## monoclinic RbAgO2 (space group No. 15)
r2SCAN+D3(BJ) results
cell volume: 342.4 Å³
number of atoms in the cell: 16

## rhombohedral PbZn4Se2Te3 (space group No. 160)
r2SCAN results
cell volume (hexagonal axes): 878.7 Å³
number of atoms in the cell: 30

## orthorhombic Ni2CuAl (space group No. 65)
r2SCAN results
cell volume: 90.24 Å³
number of atoms in the cell: 8
volume per atom: 11.28 Å³

## AlGa3As4 (space group Cm)
MACE-MPA-0 (machine-learned potential) results
cell volume: 378.7 Å³
number of formula units Z: 2

## tetragonal NaBe4As3 (space group No. 123)
AM05 results
cell volume (Z = 1): 129.6 Å³

## hexagonal Na6CSe (space group No. 187)
PBEsol results
cell volume (Z = 1): 179.6 Å³

## Mg4PdTl (space group I422)
HSE06 results
cell volume: 256.1 Å³
number of formula units Z: 2

## trigonal Ti3CuAl2 (space group No. 156)
AM05 results
cell volume: 93.70 Å³
number of atoms in the cell: 6

## monoclinic NbNO (space group No. 12)
PBE results
cell volume: 329.3 Å³
number of formula units Z: 8

## 6H-cadmium(II) iodide (space group No. 156)
r2SCAN+D3(BJ)-ATM results
cell volume (9 atoms): 328.6 Å³

## rhombohedral HgBe2S2Se (space group No. 160)
PET-OMAD-S (machine-learned potential) results
cell volume (hexagonal axes): 326.0 Å³
number of formula units Z: 3

## orthorhombic Au5Ag2Al (space group No. 55)
PBEsol results
cell volume: 266.4 Å³
number of formula units Z: 2

## monoclinic MgGe2VO6 (space group No. 14)
r2SCAN+U results
cell volume: 462.8 Å³
number of atoms in the cell: 40
volume per atom: 11.57 Å³

## Li2SrCaBi2 (space group P-3m1)
r2SCAN results
cell volume: 166.1 Å³
number of formula units Z: 1

## rock-salt cesium bromide (space group No. 225)
r2SCAN results
cell volume (8 atoms): 391.7 Å³

## tetragonal Cu2BeSiTe4 (space group No. 121)
r2SCAN results
cell volume: 401.3 Å³
number of atoms in the cell: 16
volume per atom: 25.08 Å³